We ran PBEsol+DMFT on Cr6SnPb (space group Pm-3) and found that its electronic specific-heat coefficient γ is 24.704 mJ/(mol K²).
We ran harmonic phonons (r2SCAN+U, with PBEsol+U's Born charges) on Ba₂NiTeO₆ (space group #225) and found that its ratio of upper to lower edge of the lowest phonon band gap (r2SCAN+U, 1 if no gap) is 1.13, its zero-point energy (r2SCAN+U) is 56.7 meV per atom, its vibrational entropy at 298 K (r2SCAN+U) is 228 J/(mol K) and its r2SCAN+U harmonic constant-volume heat capacity at 298 K is 203 J/(mol K).